Formula  Space group  System  Method  Seebeck coefficient at 600 K (doping 1e+18 per cm³) [μV/K]  Seebeck coefficient at 600 K (doping 1e+19 per cm³) [μV/K]  Seebeck coefficient at 600 K (doping 1e+20 per cm³) [μV/K]  Seebeck coefficient at 600 K (doping 1e+21 per cm³) [μV/K]
lead zirconate titanate 50/50  P4mm, tetragonal  holes  r²SCAN + SOC  590  393  203  69